First-principles data

Fe2 Pd1 Zn1 [P4/mmm] by WC (remark: not the ground state) → magnetic moment per formula unit 0.00 μB
C2 Re1 Y2 [Pnma] by r²SCAN+rVV10 → magnetic moment per formula unit 0.00 μB
In9 Li1 S12 Se4 Sn1 [Pmm2] by r²SCAN+rVV10 → total spin moment 0.00 μB per formula unit
Mo2 O6 Zr1 [P2$_1$/c] by DFT-r2SCAN → net magnetic moment 0.00 μB/formula unit
orthopyroxene ZnSiO$_3$ by r²SCANh → total spin moment 0.00 μB per formula unit
DyAlO3 [R-3c] by DFT-r2SCAN (remark: 4f moments left out) → net magnetic moment 0.00 μB per formula unit
BaAgIn4 [Cmcm] by DFT-r2SCAN → total spin moment 0.00 μB per formula unit
B1 Be1 Zr1 [P6$_3$/mmc] by r²SCAN+rVV10 → total spin moment per formula unit 0.00 μB
Ti3InO6 [R3] by DFT (LDA) (remark: another spin order may be lower) → total spin moment 1.73 μB/formula unit
β-SrCN$_2$ [R-3m] by DFT-HSE06 → total magnetic moment per formula unit 0.00 μB
Ag2 S1 Te1 Tl2 [Pmn2$_1$] by r²SCAN+rVV10 → magnetic moment per formula unit 0.00 μB
B4 Mn2 Tc1 [Immm] by DFT-r2SCAN → magnetic moment per formula unit 0.00 μB